## Nb₃Mo₇ [C2/m, no. 12]
DFT (PBEsol) results
cell volume V: 318.0 Å³
number of formula units Z: 2